Task: estimate the DFT-HSE06 result for monoclinic InO₉V₃ (space group C2/c, monoclinic).
Answer: unit cell volume 884.0 Å³ and number of atoms in the cell 52

Q: What does MACE-MPA-0 (machine-learned potential) give for orthorhombic Cd₃SSeTe₂Zn (space group Pmm2, orthorhombic)?
A: The unit cell volume is 244.0 Å³ and the number of formula units Z is 1.

Q: What does DFT-r2SCAN give for rhombohedral HgMgSeTe (space group R3m, rhombohedral)?
A: The unit cell volume (hexagonal axes) is 376.4 Å³ and the number of formula units Z is 3.

Task: estimate the DFT-r2SCAN result for fluorite CeO₂.
Answer: unit cell volume (Z = 4) 160.7 Å³